Computed values

formula, space group, theory, result
Ni2AgCuIn2, "Amm2, orthorhombic", MACE-MPA-0 (machine-learned potential), cell volume V (12 atoms) 215.4 Å³
α-Al2O3, R-3c, DFT (PBE), cell volume V (hexagonal axes) 262.8 Å³; number of formula units Z 6; volume per atom 8.760 Å³
Ca5Au4Mg, "P4/mmm, tetragonal", SevenNet-0 (machine-learned potential), cell volume V (10 atoms) 256.8 Å³
Ti4C2AsSe, P-6m2, DFT (PBEsol), cell volume V (Z = 1) 103.8 Å³
wurtzite-derived Zn3WN4, -, r²SCAN+rVV10, cell volume V 193.1 Å³; number of atoms in the cell 16
IAtCl2, P-1, PET-MAD-S 1.6+D3(BJ) (machine-learned potential), cell volume V 278.6 Å³; number of formula units Z 2; volume per atom 34.83 Å³
Bi2MoO6, P-421m, r²SCAN+rVV10, cell volume V 268.9 Å³; number of atoms in the cell 18
TiTaAl2, "P4/mmm, tetragonal", PET-OMAD-S (machine-learned potential), cell volume V (4 atoms) 64.28 Å³